r²SCAN predicts that Rh3Ta2Ge (P6_3/mmc, No. 194) has a transport spin polarization (negative if minority spins dominate) of 0.00 %, a smallest principal plasma frequency of 3.26 eV, a free-carrier plasma frequency along the direction where it is highest of 3.70 eV, a ρ × λ of 15.1 10⁻¹⁶ Ω m², a (ρλ)_min (best transport axis) of 12.5 10⁻¹⁶ Ω m² and a resistivity × electron MFP, worst axis of 16.8 10⁻¹⁶ Ω m².